Computed values

Calculations on hexagonal ZnAl₂GeO₆ (P-6m2, #187) with MACE-MPA-0 (machine-learned potential) yield a unit cell volume (10 atoms) of 109.6 Å³. Calculations on Lu2Ni2GeSi (P-6m2) with PET-OMat-S (machine-learned potential) yield a unit cell volume of 101.4 Å³ and a number of atoms in the cell of 6. With r²SCAN+rVV10, we obtain for orthorhombic Li(NH₃)Cl (Cmc2₁, #36) a unit cell volume (Z = 4) of 274.1 Å³. With r2SCAN, we obtain for tetragonal TaRh (P4/mmm, #123) a unit cell volume of 31.23 Å³ and a number of formula units Z of 1. With r2SCAN, we obtain for γ-TiAl (P4/mmm, #123) a unit cell volume (2 atoms) of 32.12 Å³ and a volume per atom of 16.06 Å³. With PBEsol, we obtain for hexagonal LaRu₃Si₂ (P6/mmm, #191) a unit cell volume (6 atoms) of 97.93 Å³. With MACE-MPA-0 (machine-learned potential), we obtain for tetragonal ScZr₄Co₅ (P4/mmm, #123) a unit cell volume (Z = 1) of 161.1 Å³ and a volume per atom of 16.11 Å³. Calculations on trigonal Nb₅TaC₃N₃ (P3m1, #156) with PBEsol yield a unit cell volume (Z = 1) of 128.2 Å³ and a volume per atom of 10.68 Å³.